Computed values

Q: What does r2SCAN give for La2Ni4ScTh (Pm)?
A: The G is 18 GPa and the E is 51 GPa.

Task: estimate the r2SCAN result for Hf2PZr (Cmcm).
Answer: G 69.0 GPa, E 177 GPa, Poisson coefficient 0.29, density ρ 10.3 g/cm^3, bulk modulus under hydrostatic loading 138 GPa and A^U 0.61

Task: estimate the r2SCAN+U result for CsF3Fe (C2/c).
Answer: G 22.1 GPa, E 58.6 GPa, Poisson coefficient 0.33, density ρ 5.00 g/cm^3, bulk modulus under hydrostatic loading 56.7 GPa and A^U 0.24

Q: What does r2SCAN give for CuMgRhSn (F-43m)?
A: The G is 38.5 GPa, the E is 105 GPa, the Poisson coefficient is 0.36, the density ρ is 8.19 g/cm^3, the bulk modulus under hydrostatic loading is 129 GPa and the A^U is 4.7.